Simulation summary

* K2Ho2PaS6 [No. 12]: r²SCAN+rVV10 net moment without 4f moments 1 μB per formula unit, magnetisation without 4f moments 0.038 T
* Sm2Co7B3 [No. 191]: DFT (r2SCAN) net moment without 4f moments 5.54 μB per formula unit, magnetisation without 4f moments 0.46 T
* TbFe3(BO3)4 [P3121]: r²SCAN+U net moment without 4f moments 0.00 μB per formula unit
* Tb2FeSi2 [No. 12]: DFT (r2SCAN) net moment without 4f moments 0.00 μB per formula unit
* Tm6RuO12 [R-3]: DFT (r2SCAN) (remark: 4f levels left out) net moment without 4f moments 2 μB per formula unit, magnetisation without 4f moments 0.096 T, spin polarisation at Fermi level percent without 4f moments 100
* Ho5Re2O12 [No. 12]: DFT (r2SCAN) net moment without 4f moments 1 μB per formula unit, magnetisation without 4f moments 0.048 T